DFT results

## K2Cd2Si2O7 (P-31m, No. 162)
r²SCAN shifted to the HSE06 gap results
refractive index at long wavelengths: 1.73
electronic permittivity: 3.00
refractive index at 589 nm: 1.75
birefringence at long wavelengths: 0.005
birefringence at 589 nm: 0.005
Abbe number: 53

## C10H9Mo2N3O8 (P-1)
r²SCAN+rVV10 shifted to the HSE06 gap results
refractive index at long wavelengths: 1.94
electronic permittivity: 3.76
refractive index at 589 nm: 2.01
birefringence at long wavelengths: 0.332
birefringence at 589 nm: 0.391
Abbe number: 17

## BaCu6Ge2S8 (Pbcm)
r²SCAN shifted to the HSE06 gap results
refractive index at long wavelengths: 2.70
electronic permittivity: 7.31
refractive index at 589 nm: 3.08
birefringence at long wavelengths: 0.080
birefringence at 589 nm: 0.164
onset of direct absorption at 1 per μm: 2.13 eV

## Li3CeSb2 (P-3m1, No. 164)
r²SCAN shifted to the HSE06 gap results
refractive index at long wavelengths: 3.45
electronic permittivity: 11.9
refractive index at 589 nm: 3.89
birefringence at long wavelengths: 0.004
birefringence at 589 nm: 0.494
onset of direct absorption at 1 per μm: 1.40 eV